Computed values

When ErCoC (erbium cobalt carbide) [P42/mmc] (wavelength: 633, thickness: 10) is calculated with PBEsol, from the optical spectrum, the plasma frequency of the Drude term is 3.93 eV.

When beryllium hydrogencarbonate [C2221] is calculated with r2SCAN+rVV10, the total magnetic moment per atom is 0.00 μB per atom.

When LiPb2NpTe4 (lithium lead neptunium telluride) [P2/m] is calculated with r2SCAN+rVV10, the E_coh is 3.70 eV/atom, the ρ is 7.50 g/cm3 and the formation energy E_f calculated with spin–orbit coupling (SOC) is -0.775 eV/atom.

When YZrCu2 [P4/mmm] is calculated with r2SCAN, the mean net atomic charge of Y from Bader analysis is 1.50 e, the mean net atomic charge of Zr from Bader analysis is 1.33 e and the mean net atomic charge of Cu from Bader analysis is -1.41 e.

We ran r2SCAN+rVV10 on BiScCl6 [C2] and found that its shortest Sc–Cl distance is 2.49 Å and its shortest Bi–Cl distance is 2.71 Å.

We ran r2SCAN on the Sr-Ir-Al compound Sr2Ir2Al3 [C2/m] and found that its calculated band gap is 0.00 eV.

When R-3m RbSmSe2(0001) on Fm-3m SrF2(111) is calculated with r2SCAN+rVV10 with HSE06 band edges (remark: 4f levels left out), the valence band step from SrF2 to RbSmSe2 is 7.52 eV and the conduction band step from SrF2 to RbSmSe2 is 0.96 eV.

When S4Se2VZr2 [C2/m] is calculated with HSE06+D3(BJ) (remark: doubtful: the cell isn't fully relaxed), the formation enthalpy is -1.46 eV/atom.